When InGaPAs in R3m is calculated with PBEsol, the cell volume V (hexagonal axes) is 288.4 Å³ and the number of formula units Z is 3.

When Mo2Ni in I4/mcm is calculated with r2SCAN, the cell volume V (Z = 4) is 167.4 Å³.